Simulation summary

rev-vdW-DF2 run on dinickel boride in I4/mcm, -1% (001) biaxial strain finished: density of electronic states g(E) within roughly 0.2 eV on either side of the Fermi level = 0.580 states/eV per atom